Computed values

- zirconium diselenide (ZrSe2), 2D sheet: PBEsol electron affinity (EA) 5.20 eV
- 51R-silicon carbide(01-12) surface, terminated by a half-occupied layer of Si2C2, with Si2C2 and Si3C3 beneath, from the bulk band edges: HSE06 surface electron affinity (EA) 3.17 eV [experiment: SiC (α (hexagonal), P63mc): surface electron affinity = 3.3 eV]
- CuNd3S7Sn(10-10) surface (P6_3, #173), S-terminated, with S and Nd beneath, from the bulk band edges: HSE06 (remark: 4f levels left out) surface electron affinity (EA) 3.39 eV
- KNaEuNbO5 (P4/nmm), (101) surface, ending in half a plane of Na over 2 O, from the bulk band edges: HSE06 surface electron affinity (EA) 1.95 eV
- ClCoF, neutral missing cobalt atom (v_Co) in a sheet, 36-atom cell: PBEsol electron affinity (EA) 6.15 eV
- Cu2Ga2SSe3(110) surface (C2, #5), Se-terminated, with Ga beneath, from the bulk band edges: r2SCAN surface electron affinity (EA) 4.41 eV
- Ba2SmNbO6 (Fm-3m), (100) surface, ending in O over 2 Ba, from the bulk band edges: HSE06 (remark: 4f levels left out) surface electron affinity (EA) 0.63 eV
- barium hexahydroxocuprate(II) (Ba2Cu(OH)6) (P2_1/c, #14), (001) face, O-terminated, with 2 H, Cu, a half-occupied layer of H and O beneath, from the bulk band edges: r2SCAN surface electron affinity (EA) 3.02 eV